* C₁₈H₂₀CoN₄O₆ (P-1): r²SCAN+rVV10 bulk modulus K 24 GPa
* MgPdAuGa (F-43m): DFT-r2SCAN density of states at the Fermi level with spin-orbit coupling 0.29 per eV per atom